* CdAlRhS4 [P4122]: r²SCAN field gradient Vzz (Cd) -0.95 ×10²¹ V/m², field gradient's asymmetry (Cd) 0.73, field gradient Vzz (Al) -0.98 ×10²¹ V/m², field gradient's asymmetry (Al) 0.02, quadrupole coupling size (Al) 3.48 MHz, highest NQR line (Al) 1.04 MHz
* thallium manganese tin fluoride (Tl2MnSnF6) [R-3]: r2SCAN+U sizes of spin moments (with spin-orbit coupling, Mn) 4.25 μB
* Y-Mg-Cu compound YMg2Cu9 [P6_3/mmc], isolated S solute atom: r²SCAN (remark: it replaces Cu) heat of solution at saturation 2.11 eV, change of volume 1.9 Å³ per solute atom
* Rh-Cr-Al compound Rh2CrAl [P4/mmm]: r²SCAN energy of formation -0.66 eV per atom
* lead bismuth niobium oxide (PbBi2Nb2O9) [Cmc2_1]: r²SCAN energy above hull 0.0 meV/atom, cohesive energy 5.43 eV/atom, density 8.04 g/cm³, formation energy with spin-orbit coupling -2.069 eV/atom
* Dy-Pd-In compound Dy2Pd2In [P4/mbm]: r²SCAN (remark: metallic, and in good metals electrons carry most of the heat) electronic thermal conductivity by Wiedemann Franz at 300 K 21 W/(m K), bulk over shear modulus 2.59, longitudinal sound speed 3.79 km/s, transverse sound speed 1.91 km/s, mean sound speed 2.14 km/s, Debye temperature 229 K, minimum lattice thermal conductivity 0.54 W/(m K)
* bismuth manganese platinum oxide (BiMnPtO5) [Pbam]: r²SCAN density 9.12 g/cm³, energy above competing phases 44 meV/atom, cohesive energy 4.51 eV/atom
* potassium copper sulfide (KCuS) [Pnma], barium incorporated on the potassium sublattice (BaK): r2SCAN+rVV10 with HSE06 band edges unpaired electrons (charge +1) 0.00, unpaired electrons (charge 0) 1
* Ag1 Cl8 H2 Sb1 [C2/m]: r2SCAN+rVV10 elastic constant (C46) -0.2 GPa
* H2 K1 O2 P1 [C2/c]: r²SCAN electron Frohlich coupling 5.04, electron polaron binding 203 meV, hole Frohlich coupling 9.72, mean longitudinal polar phonon 38 meV
* Na-Ba-Cd-Sn compound Na2BaCd2Sn2 [R-3m]: r²SCAN electrons per atom (filled shells, Ba 5p) 6.0, band centre from the Fermi level (filled shells, Ba 5p) -14.13 eV, electrons per atom (filled shells, Cd 4d) 10, band centre from the Fermi level (filled shells, Cd 4d) -9.29 eV, electrons per atom (filled shells, Sn 5s) 1.7, band centre from the Fermi level (filled shells, Sn 5s) -7.13 eV
* Am1 Ba2 Cu2 O7 Tl1 [Pmm2]: r2SCAN+U mean Bader charge (Tl) 1.36 e, mean Bader charge (Ba) 1.57 e, mean Bader charge (Cu) 1.05 e, mean Bader charge (Am) 2.11 e, mean Bader charge (O) -1.24 e
* ordered InSb0.5P0.5 [I-42d]: r2SCAN+rVV10 percent change of axes for 1 percent of volume (a) 0.33, percent change of axes for 1 percent of volume (c) 0.33
* strontium oxide (SrO2) [Pnma], biaxial ε_∥ = +1.6%, (001) plane: HSE06+BSE binding energy of the lowest direct exciton 2.560 eV
* Mg3B2N4 [Immm]: r²SCAN net moment 0.00 μB per atom
* Ti-Ir-Bi compound TiIrBi [F-43m], keeping the TiCoBi lattice: PBEsol+DMFT largest lasting moment of a d shell in the paramagnet 0.028 μB, largest instantaneous moment of a d shell 1.564 μB
* Sc-Hf-Zr compound ScHf4Zr3 [Pmm2]: r²SCAN (remark: metallic, and in good metals electrons carry most of the heat) bulk over shear modulus 1.82, longitudinal sound speed 4.24 km/s, transverse sound speed 2.39 km/s, mean sound speed 2.66 km/s, Debye temperature 280 K, minimum lattice thermal conductivity 0.63 W/(m K)
* barium lutetium tungsten oxide (Ba2LuWO6) [P4/mmm]: MACE-MPA-0 (machine-learned potential) shear modulus (Hill average) 70.92 GPa, Young's modulus (Hill average) 179.7 GPa, elastic constant C11 234.3 GPa, elastic constant C12 70.53 GPa, elastic constant C13 75.84 GPa, elastic constant C33 243.4 GPa
* Na2 S1 Se3 Ta2 [P3m1]: GLLB-SC mean electron mass 0.55 electron masses
* HgCrF5 [C2/c]: HSE06 theoretical band gap 3.91 eV
* V-Be compound VBe12 [I4/mmm]: r²SCAN bulk modulus 132 GPa
* B1 Cu1 O5 Pa1 [C2/c]: r²SCAN electron density of states mass 5.8 m_e, effective density of conduction states at 300 K 3.5e+20 per cm³, distance to the next conduction band of its spin 0.04 eV, hole mass 4.7 m_e, hole density of states mass 6.7 m_e, effective density of valence states at 300 K 4.4e+20 per cm³
* epsilon-Fe2N-type V2C: PBEsol elastic constant C33 460.4 GPa, elastic constant C44 141.3 GPa, Poisson's ratio (Hill average) 0.278, longitudinal speed of sound in a polycrystal 8.708 km/s, transverse speed of sound in a polycrystal 4.829 km/s, elastic Debye temperature 728.7 K [experiment: V2C (phase not stated): Debye temperature 490 K (calorimetric, low-temperature specific heat)]
* silver rhodium iridium oxide (AgRhIrO6) [P-31c]: r²SCAN states at the Fermi level per eV per atom of its element (Ag 4d) 0.53, states at the Fermi level per eV per atom of its element (Rh 4d) 1.18, states at the Fermi level per eV per atom of its element (Ir 5d) 0.81, states at the Fermi level per eV per atom of its element (O 2p) 0.41
* At2 Cd1 [R-3m], ultrathin sheet, 1 monolayer: TASK surface electron affinity 3.09 eV
* Nb4Ge3Sn [Pm]: HSEsol+SOC volume 18.7 Å³ per atom
* CaAg5Al7 [Imm2]: r²SCAN bulk modulus 92 GPa
* Hf3S4Se2 [P31m], sheet, 4 layers: rVV10 cleavage energy 0.39 J/m²
* Sc-Pt-Sn compound Sc6PtSn2 [P-62m]: r²SCAN plasma frequency 2.73 eV, rms Fermi velocity 2.98 ×10⁵ m/s, resistivity times mean free path 21.8 ×10⁻¹⁶ Ω m², lowest plasma frequency 1.47 eV, highest plasma frequency 4.24 eV, resistivity times mean free path along best axis 9.51 ×10⁻¹⁶ Ω m²
* niobium vanadium boride (Nb2V2B3) [C2/m]: r²SCAN density of states within about 0.2 eV of the Fermi level 0.415 states/eV per atom
* strontium rhodium zinc germanide (Sr2Rh4ZnGe3) [P-4m2]: r²SCAN mean Bader basin volume (Sr) 17.3 Å³, mean Bader basin volume (Rh) 21.2 Å³, mean Bader basin volume (Zn) 14.2 Å³, mean Bader basin volume (Ge) 17.5 Å³
* barium iridium oxide (BaIrO4) [P-1]: HSE06 theoretical band gap 1.79 eV